DFT results

Pt₂Ni₂SiGe₃ (Pm) / revTPSS / conventional cell volume: 114.4 Å³ / number of formula units Z: 1
La₂Ir₂Ag (Cmmm) / MACE-MPA-0 (machine-learned potential) / conventional cell volume: 242.0 Å³ / number of atoms in the cell: 10 / volume per atom: 24.20 Å³
CaGa₂Br₅Cl (P2₁2₁2₁) / DFT (r2SCAN) / conventional cell volume (36 atoms): 1132 Å³
Ti₃NbO₈ (P2/m) / MACE-MPA-0 (machine-learned potential) / conventional cell volume (Z = 1): 133.6 Å³